Simulation summary

Task: estimate the r2SCAN+rVV10 result for Rb2CaH4(001) (I4/mmm)/titanium dioxide (100) (P42/mnm).
Answer: work of separation W_sep 0.323 J/m2, shortest interfacial contact distance 2.84 Å and interface dipole barrier -1.28 eV

Q: What does r²SCAN give for a SrCuPtGe2(100) slab [I-4m2] (12.9 Å thick)?
A: The specific surface energy is 0.9 J/m2.

Task: estimate the HSE result for NiHfW3O12 [R-3] (remark: the magnetic order is undecided).
Answer: largest atomic magnetic moment 1.75 μ_B, spontaneous magnetization 0.07 T and FM stabilisation energy against the most favourable competing order 0.0 meV per magnetic atom

Task: estimate the r²SCAN result for RbKZnGe [Amm2].
Answer: bulk modulus K 17 GPa

Q: What does HSE give for holes in Y4Si2O7S3 [I41/amd]?
A: The S at carrier concentration 1e+18 cm⁻³ and T = 900 K is 719 μV K⁻¹, the S at carrier concentration 1e+19 cm⁻³ and T = 900 K is 521 μV K⁻¹ and the S at carrier concentration 1e+20 cm⁻³ and T = 900 K is 324 μV K⁻¹.

Q: What does r2SCAN+rVV10 give for RbMnTe2 [I-4m2]?
A: The spontaneous magnetization is 0.34 T and the electron spin polarisation at ε_F is 100 %.

Task: estimate the r²SCAN result for Pr2HfS5 [Pnma].
Answer: ⟨q_Bader⟩(Pr) 1.97 e, ⟨q_Bader⟩(Hf) 2.26 e and ⟨q_Bader⟩(S) -1.24 e

Q: What does r2SCAN+U give for KFePdO4 [P2/m]?
A: The energy above hull (E_hull) is 0.0 meV/atom and the mass density is 4.42 g/cm^3.

Task: estimate the PET-MAD-S 1.6 (machine-learned potential) result for PtPd2Cu [P4/mmm].
Answer: lowest zone-center optical phonon frequency (negative if imaginary) 126.4 cm^-1

Q: What does r²SCAN give for chalcopyrite BeSnP2?
A: The K/G is 1.43, the longitudinal sound velocity is 6.20 km s⁻¹, the transverse speed of sound is 3.73 km s⁻¹, the average sound velocity is 4.13 km s⁻¹, the Debye temperature T_D is 454 K and the lower limit of lattice thermal conductivity is 1.0 W m⁻¹ K⁻¹.

Q: What does r2SCAN+D3(BJ) give for C3H9ClSi [P21/m] (biaxially strained by +3% in the (100) plane, cell otherwise fixed)?
A: The strain energy is 0.876 meV/atom and the average in-plane stress (σ_xx + σ_yy)/2 (tensile > 0) is 0.372 GPa.

Q: What does r²SCAN give for Ti4NbAl3 [P4/mmm]?
A: The NN Ti–Al separation is 2.77 Å and the NN Ti–Nb separation is 2.77 Å.

Q: What does r2SCAN+rVV10 give for CoGa2Se4 [P-3m1]?
A: The spontaneous magnetization is 0.075 T and the electron spin polarisation at ε_F is 100 %.

Q: What does r2SCAN+rVV10 give for Rb2ZrBr4F2 [C2/m]?
A: The m* of holes at 4° from the normal to (001) is 0.84 mₑ, the hole effective mass along the b axis is 1.1 mₑ and the hole effective mass m_h* at 4° from [100] is 9.0 mₑ.

Task: estimate the r2SCAN+rVV10 with HSE06 band edges result for AlInAs2(100) (P-4m2) [zincblende (110)] with a gold(110) (Fm-3m) overlayer (remark: this method failed a lab check: a barrier's change between two metals on one substrate).
Answer: n-type barrier height 0.693 eV and p-type barrier height 0.705 eV

Q: What does r²SCAN give for Ca3LaSi8 [P-4m2]?
A: The electronic DOS at the Fermi energy is 0.27 per eV per atom.